| Formula | Space group | System | Method | Remark | Result | lab value |
|---|---|---|---|---|---|---|
| tetragonal Fe3Co4 | I4/mmm, tetragonal | (110) surface | r2SCAN | - | E_surf 2.69 J m⁻² | - |
| monoclinic Hg2Mn2S3Te | Pm, monoclinic | - | r2SCAN | - | Hg-site bond length averaged over the 3 nearest neighbours 2.591 angstrom | - |
| monoclinic KTiPSe5 | C2/m, monoclinic | - | r²SCAN + SOC | The undoped crystal's own electrons and holes change the coefficient by 10 μV/K or more up to 10¹⁹ per cm³ at 900 K, and the second set's often at heavier doping and lower temperature too. Those values hang on the gap, and on giving electrons and holes the same relaxation time. r2SCAN usually makes a gap too narrow. HSE06 gives these bands a gap of 1.63 eV | relaxation-time-normalized electrical conductivity of the undoped crystal at 600 K 0.00041 ×10¹⁸ per Ω m s; relaxation-time-normalized electrical conductivity of the undoped crystal at 900 K 0.017 ×10¹⁸ per Ω m s | - |
| monoclinic La2Pt2Zn3 | C2/m, monoclinic | - | r2SCAN | - | enthalpy of formation -0.82 eV atom⁻¹ | - |
| Ta2V3Os | P63/mmc | (20-23) surface | r2SCAN | - | E_surf 3.40 J m⁻² | - |
| monoclinic K3Tl2AgI6 | C2/m, monoclinic | - | r²SCAN+rVV10 | - | Bader partial charge averaged over K sites 0.82 e; Bader partial charge averaged over Tl sites 0.58 e; Bader partial charge averaged over Ag sites 0.45 e; Bader partial charge averaged over I sites -0.68 e | - |
| monoclinic Sc2Pt2GaGe3 | Cm, monoclinic | - | r2SCAN | - | number of 3d electrons per scandium atom in filled states 1.9; normalized first moment of the occupied Sc 3d projected density of states about EF -2.36 eV; number of 5d electrons per platinum atom in filled states 8.9; normalized first moment of the occupied Pt 5d projected density of states about EF -4.14 eV; number of 4s electrons per gallium atom in filled states 1.2; normalized first moment of the occupied Ga 4s projected density of states about EF -6.77 eV | - |
| CaFeSi3 | I4mm | - | r2SCAN | - | calcium 3d density of states at the Fermi energy per eV per calcium atom 0.28; iron 3d density of states at the Fermi energy per eV per iron atom 1.14; silicon 3p density of states at the Fermi energy per eV per silicon atom 0.25 | - |
| CeRuAl | Pnma | - | r2SCAN | - | V/N 19.4 Å³ per atom | - |
| TmOI | P4/nmm | - | HSE06 | 4f levels left out | theoretical Eg (direct) 4.61 eV; theoretical Eg^SOC 4.05 eV; theoretical direct band gap with SOC 4.26 eV | - |
| Mg2IrAg | P4/mmm | - | r2SCAN | - | Mg–Ag nearest-neighbor distance 2.75 angstrom; Mg–Ir nearest-neighbor distance 2.75 angstrom | - |
| ThCr2Si2-type LaCo2P2 | I4/mmm, tetragonal | at 6 GPa | r²SCAN+rVV10 | - | magnetization M 0.26 μ_B/atom | LaCo2P2 (I4/mmm) at ambient pressure: saturation moment per atom 0.16 μB |
| tetragonal La2CoCuN | P4/mmm, tetragonal | - | r²SCAN + SOC | - | La orbital moment for magnetization along the a axis -0.001 μ_B; Co orbital moment for magnetization along the a axis 0.059 μ_B; N orbital moment for magnetization along the a axis 0.002 μ_B; orbital moment μL of Co for spins parallel to the c axis 0.072 μ_B; orbital moment μL of N for spins parallel to the c axis -0.002 μ_B | - |
| trigonal Pb3Zn3(TeO6)(PO4)2 | P321, trigonal | electrons | r²SCAN + SOC | - | maximum PF/τ at 300 K 3.0 ×10¹⁰ W/(m K² s); maximum PF/τ at 600 K 8.1 ×10¹⁰ W/(m K² s); maximum PF/τ at 900 K 14 ×10¹⁰ W/(m K² s) | - |
| tetragonal Na2Ti2As2O | I4/mmm, tetragonal | - | revPBE+D3 | - | V/N 17.0 Å³ per atom | - |
| tetragonal La2PdPt4Zn3 | P-4m2, tetragonal | - | r2SCAN | - | unscreened Drude plasma energy 3.45 eV; lowest bare plasma energy over all polarisations 3.13 eV; first (lowest) plasmon energy 10.70 eV; −ε1/ε2 at 633 nm 0.19; solar-weighted absorptance of an optically thick sample 41 %; T_lum (film thickness 10 nm) 28 % | - |
| monoclinic Fe4Al13 | - | - | BEEF-vdW | - | enthalpy of formation -0.30 eV atom⁻¹ | - |
| rhombohedral PdPt2Sb2 | R-3m, rhombohedral | - | r2SCAN | metallic, and in good metals electrons carry most of the heat | bulk-to-shear modulus ratio 4.04; compressional wave velocity 3.82 km s⁻¹; transverse speed of sound 1.65 km s⁻¹; average sound velocity 1.86 km s⁻¹; Debye temperature θD 205 K; minimum lattice thermal conductivity 0.54 W/(m·K) | - |
| orthorhombic Ta2O5 | Cmmm, orthorhombic | Mo incorporated on the Ta sublattice, 25% Mo | PBEsol+DMFT | - | maximum PM-phase persistent d-shell moment 0.884 μ_B; largest instantaneous d-shell magnetic moment 1.656 μ_B | - |
| AgMg2GaTe4 | I-42m | Li on Ga's site | r²SCAN+rVV10, against HSE06's band edges | - | energy separation between the deepest defect level and the nearest band edge 0.95 eV | - |
| orthorhombic AgNO3 | P21212, orthorhombic | - | r2SCAN | - | electron effective mass along the c axis 1.6 m_e; electron effective mass along the a axis 2.8 m_e; electron effective mass along b 4.0 m_e | - |
| tetragonal Mn2Au3Al | P4mm, tetragonal | (110) surface, 4.8 Å film | PBEsol | - | theoretical band gap Eg 0.00 eV | - |
| trigonal TlSrPuCl6 | P-31c, trigonal | - | r²SCAN+rVV10 shifted to the HSE06 gap | - | RI (long-wavelength limit) 1.67; electronic part of the relative permittivity (εel) 2.80; refractive index at 589 nm 1.69; Δn (long-wavelength limit) 0.033; birefringence Δn at 589 nm 0.036; νd 46 | - |
| Tb2TiO5 | Pnma | - | r2SCAN | 4f levels left out | ΔE_hull 0.0 meV per atom; D_calc 6.83 g/cm^3 | - |
| ZrPN3 | C2/c | - | r2SCAN | - | Vzz(P) -4.84 ×10²¹ V/m²; ηQ(P) 0.49 | - |
| monoclinic Rb2TeBrCl3I2 | Cm, monoclinic | - | AM05 | doubtful: it includes the strain energy of another functional's geometry | energy of mixing ΔE_mix (reference states: Rb2TeBr4I2 and Rb2TeCl4I2, both in space group I4/m) 1.174 meV per atom | - |
| LaCrPuO6 | P-31c | - | r2SCAN | - | density-of-states mass of conduction electrons 21 m_e; electron effective density of states (Nc) at 300 K 2.4e+21 cm^-3; energy offset of the next same-spin conduction band 0.00 eV; energy distance to the bottom of the conduction band of opposite spin 0.86 eV; hole mass 4.6 m_e; hole DOS effective mass 2.7 m_e | - |
| tetragonal Pd4Sn3 | I4/mmm, tetragonal | - | r2SCAN | - | theoretical Eg^SOC 0.00 eV | - |
| Y2IrPdSi4 | Amm2 | - | r2SCAN | - | plasma energy ħω_p 4.71 eV; vF,rms 6.80 ×10⁵ m/s; figure of merit ρ0λ 15.7 ×10⁻¹⁶ Ω m²; smallest principal plasma frequency 2.70 eV; maximum plasma energy ħω_p 5.58 eV; resistivity × MFP along the best axis 11.6 ×10⁻¹⁶ Ω m² | - |
| tetragonal Sc4CON2 | I4/mmm, tetragonal | - | r2SCAN | - | V/N 11.6 Å³ per atom | - |
| monoclinic ordered PbS0.25Se0.75 | C2/m, monoclinic | - | PBEsol | - | wavenumber of the lowest-lying optical phonon at the Brillouin zone centre (negative if imaginary) 43.35 1/cm | - |
| smirnite (Bi2O2(TeO3)) | - | - | r²SCAN+rVV10 | - | root-mean-square displacement of oxygen atoms along a at 298 K 0.127 angstrom; u_rms(O) along b at 298 K 0.142 angstrom; square root of the c-axis mean-square displacement (MSD) of O at 298 K 0.125 angstrom | - |